First-principles data

Calculations on LaNiIrGe2 in #129 with DFT-r2SCAN yield a ΔE_hull of 0.0 meV/atom, a cohesive energy of the solid of 5.51 eV per atom, an electronic density of states at the Fermi level N(EF) of 0.36 per eV per atom, a bare linear specific-heat coefficient γb of 4.30 mJ/(mol K²), a density of 10.06 g/cm3 and a formation energy with SOC of -0.813 eV per atom.
Calculations on ordered TaW0.5Mo0.5C2 in #25 with PBEsol+DMFT yield a Sommerfeld coefficient γ of 5.256 mJ/(mol K²).
With DFT-r2SCAN, we obtain for La2Ni2Pd in #127 a ΔE_hull of 90 meV/atom, a cohesive energy of the solid of 4.67 eV per atom, an electronic density of states at the Fermi level N(EF) of 0.63 per eV per atom, a bare linear specific-heat coefficient γb of 7.50 mJ/(mol K²) and a density of 8.11 g/cm3.
Calculations on Co(O2)F2 in P2/c with r2SCAN+U+rVV10 yield a S_vib at 50 K of 25.0 J/(mol K), a S_vib at 100 K of 59.5 J/(mol K), a S_vib at 200 K of 114.5 J/(mol K), a S_vib at 298 K of 154.0 J/(mol K), a S_vib at 600 K of 231.5 J/(mol K) and a S_vib at 1000 K of 292.0 J/(mol K).
With DFT-r2SCAN, we obtain for Mg3Au4Zn7 in C2/m a ΔE_hull of 24 meV/atom, a cohesive energy of the solid of 2.38 eV per atom, an electronic density of states at the Fermi level N(EF) of 0.23 per eV per atom, a bare linear specific-heat coefficient γb of 7.7 mJ/(mol K²), a density of 9.56 g/cm3 and a formation energy with SOC of -0.309 eV per atom.
With PBEsol+DMFT, we obtain for Lu3Ru2Al in P4/mmm (-1.2% biaxial strain in the (001) plane) a Sommerfeld coefficient γ of 7.290 mJ/(mol K²).
Calculations on CeNiScSe3 in Cmcm with DFT-r2SCAN yield a ΔE_hull of 88 meV/atom, a cohesive energy of the solid of 5.05 eV per atom, an electronic density of states at the Fermi level N(EF) of 0.03 per eV per atom, a bare linear specific-heat coefficient γb of 0.42 mJ/(mol K²) and a density of 6.34 g/cm3.
Calculations on Sr2CaNbO6 in #14 with DFT-r2SCAN yield a ΔE_hull of 95 meV/atom, a cohesive energy of the solid of 5.89 eV per atom, an electronic density of states at the Fermi level N(EF) of 0.38 per eV per atom, a bare linear specific-heat coefficient γb of 9.0 mJ/(mol K²) and a density of 4.68 g/cm3.
With DFT-r2SCAN, we obtain for Ta4W3Rh in #47 a ΔE_hull of 20 meV/atom, a cohesive energy of the solid of 7.86 eV per atom, an electronic density of states at the Fermi level N(EF) of 0.55 per eV per atom, a bare linear specific-heat coefficient γb of 10.32 mJ/(mol K²), a density of 17.26 g/cm3 and a formation energy with SOC of -0.216 eV per atom.
With DFT-r2SCAN, we obtain for CaCu2ZnAl in #44 a ΔE_hull of 100 meV/atom, a cohesive energy of the solid of 3.18 eV per atom, an electronic density of states at the Fermi level N(EF) of 0.52 per eV per atom, a bare linear specific-heat coefficient γb of 6.15 mJ/(mol K²) and a density of 4.94 g/cm3.
Calculations on ordered CaPd2Ge1.5Si0.5 in #115 with DFT-r2SCAN yield a ΔE_hull of 46 meV/atom, a cohesive energy of the solid of 4.39 eV per atom, an electronic density of states at the Fermi level N(EF) of 0.44 per eV per atom, a bare linear specific-heat coefficient γb of 5.15 mJ/(mol K²) and a density of 6.78 g/cm3.
With PBEsol+DMFT, we obtain for Sc2TiN2 in #166 a Sommerfeld coefficient γ of 4.935 mJ/(mol K²).
With DFT-r2SCAN, we obtain for Li2BeSiS4 in #82 a S_vib at 50 K of 8.8 J/(mol K), a S_vib at 100 K of 36.8 J/(mol K), a S_vib at 200 K of 104.0 J/(mol K), a S_vib at 298 K of 161.6 J/(mol K), a S_vib at 600 K of 285.6 J/(mol K) and a S_vib at 1000 K of 384.0 J/(mol K).
Calculations on Na2MnScSe4 in #10 with DFT-r2SCAN yield a ΔE_hull of 17 meV/atom, a cohesive energy of the solid of 3.85 eV per atom, an electronic density of states at the Fermi level N(EF) of 0.19 per eV per atom, a bare linear specific-heat coefficient γb of 3.68 mJ/(mol K²) and a density of 4.31 g/cm3.
Calculations on PrAu2Al2 in #129 with DFT-r2SCAN (remark: 4f levels left out) yield a ΔE_hull of 0.0 meV/atom, an electronic density of states at the Fermi level N(EF) of 0.47 per eV per atom, a bare linear specific-heat coefficient γb of 5.50 mJ/(mol K²), a density of 9.60 g/cm3 and a formation energy with SOC of -0.823 eV per atom.
Calculations on C4H10N2O10Zn in #15 with r2SCAN+rVV10 yield a S_vib at 50 K of 38 J/(mol K), a S_vib at 100 K of 111 J/(mol K), a S_vib at 200 K of 232 J/(mol K), a S_vib at 298 K of 335 J/(mol K), a S_vib at 600 K of 589 J/(mol K) and a S_vib at 1000 K of 840 J/(mol K).
With DFT-r2SCAN, we obtain for Pd8PtAl2 in #12 a ΔE_hull of 27 meV/atom, a cohesive energy of the solid of 4.63 eV per atom, an electronic density of states at the Fermi level N(EF) of 0.77 per eV per atom, a bare linear specific-heat coefficient γb of 19.9 mJ/(mol K²), a density of 11.33 g/cm3 and a formation energy with SOC of -0.476 eV per atom.
Calculations on Pd8Au2Al in #12 with a learned potential, harmonic, at constant volume, without any electrons' part, on a structure that the potential relaxed and DFT didn't yield a harmonic heat capacity at 298 K by a learned potential of 262 J/(mol K).
Calculations on RuRh2Pt in #139 with DFT-r2SCAN yield a ΔE_hull of 32 meV/atom, a cohesive energy of the solid of 5.72 eV per atom, an electronic density of states at the Fermi level N(EF) of 1.05 per eV per atom, a bare linear specific-heat coefficient γb of 9.92 mJ/(mol K²), a density of 14.86 g/cm3 and a formation energy with SOC of -0.013 eV per atom.
With PBEsol+DMFT, we obtain for Co5Pd in #164 (at 5 GPa) a Sommerfeld coefficient γ of 93.18 mJ/(mol K²).
Calculations on Ba2AgSn3 in #69 with DFT-r2SCAN yield a ΔE_hull of 0.0 meV/atom, a cohesive energy of the solid of 3.45 eV per atom, an electronic density of states at the Fermi level N(EF) of 0.23 per eV per atom, a bare linear specific-heat coefficient γb of 3.18 mJ/(mol K²), a density of 5.99 g/cm3 and a formation energy with SOC of -0.667 eV per atom.
Calculations on NbRu4Al3 in #65 with PBEsol+DMFT yield a Sommerfeld coefficient γ of 8.496 mJ/(mol K²).
With DFT-r2SCAN, we obtain for Zr3CuAl3Ge2 in #189 a ΔE_hull of 13 meV/atom, a cohesive energy of the solid of 5.03 eV per atom, an electronic density of states at the Fermi level N(EF) of 0.17 per eV per atom, a bare linear specific-heat coefficient γb of 3.69 mJ/(mol K²) and a density of 6.10 g/cm3.
Calculations on Cs3NaZn2F9 in #164 with DFT-r2SCAN yield a ΔE_hull of 13 meV/atom, a cohesive energy of the solid of 3.61 eV per atom, an electronic density of states at the Fermi level N(EF) of 0.25 per eV per atom, a bare linear specific-heat coefficient γb of 9.0 mJ/(mol K²) and a density of 5.05 g/cm3.
Calculations on glassy 95Al2O3–5Ta2O5 (mol%) with r2SCAN+rVV10 (remark: a learned potential made the glass) yield a phonon entropy Sph (T = 300 K) of 1.60 k_B per atom and a zero-point energy (ZPE) of 90.4 meV/atom.
With PBEsol+DMFT, we obtain for BaNiIn in #187 a Sommerfeld coefficient γ of 7.086 mJ/(mol K²).
With DFT-r2SCAN, we obtain for Ni4BP in C2/c a ΔE_hull of 72 meV/atom, a cohesive energy of the solid of 5.05 eV per atom, an electronic density of states at the Fermi level N(EF) of 0.49 per eV per atom, a bare linear specific-heat coefficient γb of 6.96 mJ/(mol K²) and a density of 7.80 g/cm3.
Calculations on Hf6NiSb2 in #189 with a learned potential, harmonic, at constant volume, without any electrons' part, on a structure that the potential relaxed and DFT didn't yield a harmonic heat capacity at 298 K by a learned potential of 216.0 J/(mol K).
Calculations on Na2CoGeO4 in #31 with r2SCAN+U yield a S_vib at 50 K of 11.2 J/(mol K), a S_vib at 100 K of 42.4 J/(mol K), a S_vib at 200 K of 110.4 J/(mol K), a S_vib at 298 K of 167.2 J/(mol K), a S_vib at 600 K of 288.0 J/(mol K) and a S_vib at 1000 K of 385.6 J/(mol K).
With PET-MAD, harmonic, at constant volume, on a structure that the potential relaxed and DFT didn't, we obtain for LaW2N3 in #123 a harmonic heat capacity at 298 K by a learned potential of 122.4 J/(mol K).
Calculations on CaIn2TiO6 in #146 with DFT-r2SCAN yield a constant-volume heat capacity at 50 K of 26 J/(mol K), a constant-volume heat capacity at 100 K of 77 J/(mol K), a constant-volume heat capacity at 200 K of 156 J/(mol K), a constant-volume heat capacity at 298 K of 196 J/(mol K), a constant-volume heat capacity at 600 K of 234 J/(mol K) and a constant-volume heat capacity at 1000 K of 243 J/(mol K).
With DFT-r2SCAN, we obtain for CuZr4Se4S4 in #216 a ΔE_hull of 12 meV/atom, a cohesive energy of the solid of 5.29 eV per atom, an electronic density of states at the Fermi level N(EF) of 0.27 per eV per atom, a bare linear specific-heat coefficient γb of 8.2 mJ/(mol K²) and a density of 4.92 g/cm3.